First-principles data

Formula  Space group  Theory  Remark  Result
Mo2SiO4  Fddd  r²SCAN+U  -  unit cell volume 690.5 Å³; number of atoms in the cell 56; volume per atom 12.33 Å³
Ta4Nb4NiPd3  I4mm  PET-OMAD-S (machine-learned potential)  -  unit cell volume (24 atoms) 390.8 Å³; volume per atom 16.28 Å³
Ba4PbTi5O15  P4/mmm  PBE  -  unit cell volume 321.4 Å³; number of formula units Z 1
ZnSnO3  C2/m  PBE  -  unit cell volume (20 atoms) 265.6 Å³
YbCoO3  Pnma  r²SCAN  -  unit cell volume 197.4 Å³; number of formula units Z 4; volume per atom 9.869 Å³
Ta2InC  P6_3/mmc  PET-MAD-S 1.6 (machine-learned potential)  -  unit cell volume 124.4 Å³; number of formula units Z 2
Ge3Sb4  Fd-3m  r²SCAN  -  unit cell volume 1597 Å³; number of formula units Z 8; volume per atom 28.52 Å³
NbRuCo4  F-43m  LDA  doubtful  unit cell volume (Z = 4) 274.9 Å³
CoCu  Pmma  EAM (force field)  -  unit cell volume (Z = 2) 45.87 Å³
C40 CrSi2  -  r²SCAN+rVV10  -  unit cell volume (9 atoms) 103.8 Å³
Sr2LaV3O9  C2/m  r²SCAN+U  -  unit cell volume (Z = 2) 349.5 Å³
C49 TiSi2  Cmcm  r²SCAN-L  -  unit cell volume (12 atoms) 171.3 Å³